Simulation summary

r²SCAN+rVV10 run on NbO2F5 in Imm2 finished: cell volume = 241.0 Å³, number of atoms in the cell = 16
PBEsol run on Ni2Ir3 in C2/m finished: cell volume V = 126.6 Å³, number of atoms in the cell = 10
r²SCAN run on CaTi11B24 in R-3m finished: cell volume (hexagonal axes) = 946.1 Å³, number of atoms in the cell = 108
r²SCAN run on Mg6PN3 in Ia-3 finished: volume of the unit cell = 1149 Å³, number of atoms in the cell = 80
r²SCAN+rVV10 run on MnW3 in Fm-3m finished: cell volume V (16 atoms) = 239.7 Å³, volume per atom = 14.98 Å³
LDA run on A15 Mo3Ge in Pm-3n finished: unit-cell volume = 115.7 Å³, number of atoms in the cell = 8
r²SCAN+rVV10 run on Ga3Zr5 in P63/mcm finished: unit-cell volume (Z = 2) = 324.0 Å³
HSE06 run on TiRbKF4Cl2 in Cm finished: unit cell volume (Z = 2) = 386.1 Å³
OFR2 run on molybdenum monocarbide in F-43m finished: unit cell volume (8 atoms) = 101.7 Å³
MS-B86bl run on Al6Sc2Y in P6/mmm finished: cell volume V = 176.4 Å³, number of atoms in the cell = 9
BEEF-vdW run on Pt3PdZr2Mg2 in Imm2 finished: conventional cell volume (Z = 4) = 589.5 Å³
r²SCAN run on Pb4LiK3 in Cmcm finished: volume of the unit cell = 1172 Å³, number of formula units Z = 4